Computed values

[PET-OMat-S (machine-learned potential)] SnZr2 [I4/mcm]: cell volume V (Z = 4) = 276.5 Å³
[HSE06] In4Mn [Im-3m]: cell volume V (10 atoms) = 256.4 Å³, volume per atom = 25.64 Å³
[GFN1-xTB (tight binding)] Al5BP6 [Cm]: cell volume V (Z = 2) = 474.3 Å³
[PET-OMAD-S+D3(BJ) (machine-learned potential)] MoSTe [P-3m1]: cell volume V = 116.4 Å³, number of atoms in the cell = 6
[SOGGA] AlZn2Pd3 [Cmmm]: cell volume V = 164.7 Å³, number of formula units Z = 2, volume per atom = 13.73 Å³
[r2SCAN+rVV10] MoF3 [C2/m]: cell volume V = 183.4 Å³, number of formula units Z = 4, volume per atom = 11.46 Å³
[r2SCAN] MgCaBaF6 [P-31c]: cell volume V = 299.9 Å³, number of atoms in the cell = 18
[PET-OMAD-S (machine-learned potential)] ZnRhMg5 [P4/mmm]: cell volume V (7 atoms) = 135.7 Å³, volume per atom = 19.39 Å³
[r2SCAN] AlNb12SiSb2 [Fm-3]: cell volume V (Z = 4) = 1137 Å³, volume per atom = 17.76 Å³
[r2SCAN] Nb12PtSn3 [Pmmm]: cell volume V (Z = 1) = 292.5 Å³
[PET-MAD-S 1.6 (machine-learned potential)] rock-salt niobium carbide [Fm-3m]: cell volume V = 91.13 Å³, number of formula units Z = 4, volume per atom = 11.39 Å³
[PBEsol] GaAl2In2Sc2N7 [Cm]: cell volume V (28 atoms) = 298.0 Å³
[r2SCAN+U] PtCuO2 [I-4m2]: cell volume V (128 atoms) = 1518 Å³
[HSE06] TaAu4 [I4/mmm]: cell volume V = 174.7 Å³, number of atoms in the cell = 10, volume per atom = 17.47 Å³
[PBEsol] WHf2SiO8 [I-4m2]: cell volume V (Z = 2) = 279.5 Å³
[PBE] Co6Fe3S8 [R-3m]: cell volume V (hexagonal axes, Z = 3) = 706.4 Å³